Calculated properties

At the r2SCAN level, AgInGa4Te2S2Se4 (space group P2) shows a highest Γ-point phonon frequency of the simulation cell of 314.9 cm^-1 and an energy relative to the composition-weighted average of AgInGa4S4Se4 and AgInGa4Te4Se4 in their P-42m forms of -1.552 meV atom⁻¹.
According to MACE-MPA-0 (machine-learned potential), MgGeAs2 (space group I-42d) has a highest Γ-point phonon frequency of the simulation cell of 280.4 cm^-1.
According to PET-MAD-S 1.6 (machine-learned potential), Pb2SiC3 (space group P3m1) has a highest Γ-point phonon frequency of the simulation cell of 900.6 cm^-1.
At the EAM (force field) level, AgAu (space group Pmma) shows a highest Γ-point phonon frequency of the simulation cell of 173.7 cm^-1 and a ΔE_mix vs. P63/mmc Au and P63/mmc Ag of 1.195 meV atom⁻¹.
At the HSE06 level, BaAg2SiS4 (space group I-42m) shows a highest Γ-point phonon frequency of the simulation cell of 518.7 cm^-1.
According to SevenNet-l3i5+D3(BJ) (machine-learned potential), MgCdGe2As4 (space group C2) (C2-ordered) has a highest Γ-point phonon frequency of the simulation cell of 287.1 cm^-1 and a total energy with respect to the I-4-ordered phase of -0.873 meV atom⁻¹.
At the HSE06 level, LaSc5O9 (space group Cm) shows a highest Γ-point phonon frequency of the simulation cell of 682.8 cm^-1.
At the PET-OMAD-S (machine-learned potential) level, In2AlGaSe4 (space group I-42m) shows a highest Γ-point phonon frequency of the simulation cell of 378.7 cm^-1 and an energy relative to the composition-weighted average of InGaSe2 and InAlSe2 in their I4/mcm forms of -0.069 meV atom⁻¹.
According to r2SCAN+D3(BJ), Pt2TeS3 (space group P-3m1) has a highest Γ-point phonon frequency of the simulation cell of 344.9 cm^-1.
At the r2SCAN level, Ba4Pd4Te3Se (space group Imm2) shows a highest Γ-point phonon frequency of the simulation cell of 159.8 cm^-1 and an energy relative to the composition-weighted average of BaPdTe and BaPdSe in their P63/mmc forms of 7.038 meV atom⁻¹.
At the r2SCAN level, Ba2SrGa3 (space group P-1) shows a highest Γ-point phonon frequency of the simulation cell of 212.9 cm^-1 and an energy relative to the composition-weighted average of BaGa and SrGa in their R-3m forms of 1.987 meV atom⁻¹.
According to PBEsol, BaAlBSnO6 (space group R3) has a highest Γ-point phonon frequency of the simulation cell of 1093 cm^-1.
According to SevenNet-l3i5 (machine-learned potential), Si3Ge2C (space group Imm2) (remark: doubtful: it relaxed to a cell whose proportions differ from the given one's by over 8%) has a highest Γ-point phonon frequency of the simulation cell of 654.4 cm^-1 and an energy relative to the composition-weighted average of Si5C and Ge5C in their Imm2 forms of -110.9 meV atom⁻¹.
According to PBEsol+D3(BJ), CsRbInBr5 (space group Pmmm) has a highest Γ-point phonon frequency of the simulation cell of 200.7 cm^-1.